Calculated properties

formula, space group, method, result
PtPdSi2, P21/m, optB88-vdW, volume of the unit cell (8 atoms) 123.3 Å³
Au6GdSi2, "I4/mmm, no. 139", DFT (PBE), cell volume V 334.6 Å³; number of atoms in the cell 18
Pd2AlSi2, P-3m1, MACE-MPA-0 (machine-learned potential), unit-cell volume (5 atoms) 78.20 Å³
WVN3, "P2_1/c, no. 14", r2SCAN meta-GGA, volume of the unit cell 391.6 Å³; number of atoms in the cell 40
Al2Zr6CO, "C2/m, no. 12", DFT (PBEsol), cell volume 345.1 Å³; number of atoms in the cell 20
beryllium metaphosphate, "P1, no. 1", r2SCAN+rVV10, unit cell volume (Z = 1) 119.1 Å³
Al2InP2As, "P3m1, no. 156", PET-OMat-S (machine-learned potential), volume of the unit cell (Z = 1) 140.9 Å³; volume per atom 23.48 Å³
Cd4SSeTe2, "Pm, no. 6", Stillinger-Weber (force field), unit cell volume 239.4 Å³; number of formula units Z 1
AuCaP, "Cmcm, no. 63", r2SCAN meta-GGA, cell volume 249.6 Å³; number of atoms in the cell 12; volume per atom 20.80 Å³
cadmium sulfide, "P4_2/mnm, no. 136", MACE-MPA-0 (machine-learned potential), volume of the unit cell 221.5 Å³; number of formula units Z 4; volume per atom 27.69 Å³
MgAl2O4, Cmcm, r2SCAN meta-GGA, cell volume (Z = 4) 238.6 Å³
Bi3SICl2, "C2/m, no. 12", r2SCAN+rVV10, unit cell volume 918.1 Å³; number of formula units Z 4; volume per atom 32.79 Å³